Mn3NiAl4 (space group #47) by PBEsol (remark: other calculations of this phase find no net moment) => total magnetic moment 4.68 μB per formula unit
InTi15O32 (space group P-4m2) by r2SCANh (remark: the magnetic order is undecided) => total magnetic moment 1.00 μB per formula unit
RuNi2Cu2 (space group #12) by PBEsol (remark: another spin order may be lower) => total magnetic moment 1.85 μB per formula unit
CaScAsF2 (space group #186) by r2SCAN => total magnetic moment 0.00 μB per formula unit
MnFe3Co3 (space group #42) by r2SCAN+rVV10 (remark: another spin order may be lower) => total magnetic moment 17.15 μB per formula unit
BaCd2V2O8 (space group #148) by PBE+U => total magnetic moment 0.00 μB per formula unit
Co2Cr3O8 (space group #166) by r2SCAN => total magnetic moment 0.00 μB per formula unit
hexagonal boron nitride by r2SCAN+rVV10 => total magnetic moment 0.00 μB per formula unit
RbCrS2O8 (space group #147) by HSE06 => total magnetic moment 3.0 μB per formula unit
Ba3OsN3 (space group P63/m) by r2SCAN => total magnetic moment 0.00 μB per formula unit
Ti2CO (space group #194) by r2SCAN => total magnetic moment 0.00 μB per formula unit
CoPt2Ni9 (space group P-3m1) by HSE06 (remark: another spin order may be lower) => total magnetic moment 10.87 μB per formula unit
B2SO6 (space group #5) by r2SCAN+rVV10 => total magnetic moment 0.00 μB per formula unit
V2RhAu (space group #123) by r2SCAN => total magnetic moment 0.00 μB per formula unit
W3MoC4 (space group Imm2) by r2SCAN => total magnetic moment 0.00 μB per formula unit
VAsCl (space group #38) by vdW-DF => total magnetic moment 0.00 μB per formula unit
SnReSe4 (space group #10) by LDA => total magnetic moment 0.00 μB per formula unit
LiMg14Ti (space group Amm2) by PBE (remark: another spin order may be lower) => total magnetic moment 0.71 μB per formula unit
MgMn3Rh4Te4 (space group #115) by r2SCAN => total magnetic moment 0.00 μB per formula unit
CrS (space group P63/mmc) by r2SCAN+rVV10 (remark: not the ground state) => total magnetic moment 3.97 μB per formula unit
ZnGa2GeO6 (space group R3) by HSE06 => total magnetic moment 0.00 μB per formula unit
SrIrO4 (space group #2) by r2SCAN => total magnetic moment 0.00 μB per formula unit
HfGeTe4 (space group #36) by r2SCAN+rVV10 => total magnetic moment 0.00 μB per formula unit
Ni8Cu (space group I4/mmm) by r2SCAN => total magnetic moment 5.65 μB per formula unit